DFT results

[DFT-r2SCAN] LiTaH4 [#141]: energy relative to competing phases = -13 meV atom⁻¹, Fermi-level density of states = 0.14 per eV per atom
[DFT-r2SCAN] KAl2H7 [P-1]: energy relative to competing phases = 7 meV atom⁻¹
[DFT-r2SCAN] NaB2F7 [#7]: energy relative to competing phases = 3 meV atom⁻¹
[r2SCAN+rVV10] Al5AsO9 [#36]: energy relative to competing phases = 40 meV atom⁻¹